First-principles data

| Crystal | Symmetry | Theory | Result |
|---|---|---|---|
| IrRbGe | Cmcm, orthorhombic | DFT (r2SCAN) | unit-cell volume 402.1 Å³; number of atoms in the cell 12; volume per atom 33.51 Å³ |
| Co₃ZrGe₄ | Pm, monoclinic | MACE-MPA-0 (machine-learned potential) | unit-cell volume (8 atoms) 118.4 Å³ |
| Cu₅RhTa₂ | Amm2, orthorhombic | DFT-PBEsol | unit-cell volume 212.8 Å³; number of formula units Z 2 |
| LaNi2Si2 | I4/mmm | DFT-PBEsol | unit-cell volume 158.8 Å³; number of formula units Z 2 |